DFT results

| formula | space group | theory | remark | formation energy referenced to the P3m1 phases of MgCdSnS3 and MgCdSnSe3 [meV per atom] |
|---|---|---|---|---|
| MgCdSnSe2S | Cm | DFT (LDA) | doubtful: it includes the strain energy of another functional's geometry | 5.213 |